* Ca3(PO4)2 (R-3m), holes: r2SCAN + spin-orbit coupling Seebeck coefficient at 600 K (doping 1e+18 per cm³) 820 μV/K, Seebeck coefficient at 600 K (doping 1e+19 per cm³) 622 μV/K, Seebeck coefficient at 600 K (doping 1e+20 per cm³) 424 μV/K, Seebeck coefficient at 600 K (doping 1e+21 per cm³) 229 μV/K
* Ba2SrF6 (Immm), n-type conduction: r2SCAN + spin-orbit coupling Seebeck coefficient at 600 K (doping 1e+18 per cm³) -499 μV/K, Seebeck coefficient at 600 K (doping 1e+19 per cm³) -304 μV/K, Seebeck coefficient at 600 K (doping 1e+20 per cm³) -129 μV/K, Seebeck coefficient at 600 K (doping 1e+21 per cm³) -60 μV/K